Simulation summary

K4Cl3F [Pm-3m] was studied in PBEsol, where its cell volume V equals 223.7 Å³ and its number of formula units Z equals 1. Within HSE06, Al1 Be1 Cu11 Hg6 Sn5 Te24 [P1] is found to have a unit cell volume of 1448 Å³ and a number of atoms in the cell of 48.